Simulation summary

When Na2CoP2O7 in P42/mnm is calculated with r2SCAN+U, the average net Bader charge per Na atom is 0.91 e, the average net Bader charge per Co atom is 1.43 e, the average net Bader charge per P atom is 3.86 e and the average net Bader charge per O atom is -1.57 e.